Zn2GeS4 (I-4, No. 82) by r²SCAN => volume of the conventional unit cell (14 atoms) 289.2 Å³, volume per atom 20.66 Å³
manganese borohydride (Mn(BH4)2) (P-4n2, No. 118) by r²SCAN => volume of the conventional unit cell (Z = 2) 182.2 Å³
NiNbAl2 (P4/mmm, No. 123) by GGA-PBEsol => volume of the conventional unit cell 56.86 Å³, number of formula units Z 1
LaNiSn (P4/nmm) by optB88-vdW => volume of the conventional unit cell 139.2 Å³, number of atoms in the cell 6, volume per atom 23.20 Å³
BaTiN2 (P-6m2, No. 187) by GGA-PBEsol (remark: doubtful: it relaxed to a cell whose proportions differ from the given one's by over 8%) => volume of the conventional unit cell (Z = 1) 72.06 Å³, volume per atom 18.02 Å³
Na3Ag2F5 (I4/mmm, No. 139) by GGA-PBEsol => volume of the conventional unit cell (20 atoms) 266.1 Å³, volume per atom 13.31 Å³
ordered Sc0.75In0.25N (R-3m, No. 166) by PET-OMAD-S+D3(BJ) (machine-learned potential) => volume of the conventional unit cell (hexagonal axes) 269.2 Å³, number of atoms in the cell 24
SrGa3Al (I4mm, No. 107) by GGA-PBEsol => volume of the conventional unit cell 211.5 Å³, number of atoms in the cell 10, volume per atom 21.15 Å³
PbGe15O32 (Cmmm, No. 65) by r²SCAN => volume of the conventional unit cell 919.7 Å³, number of atoms in the cell 96
ScNbCr4 (F-43m, No. 216) by GGA-PBEsol => volume of the conventional unit cell 331.4 Å³, number of atoms in the cell 24
K2BeSnF6 (P1, No. 1) by r²SCAN => volume of the conventional unit cell 182.3 Å³, number of formula units Z 1, volume per atom 18.23 Å³
Cs3MoO5 (Ibam, No. 72) by r2SCAN+U => volume of the conventional unit cell (Z = 4) 842.8 Å³, volume per atom 23.41 Å³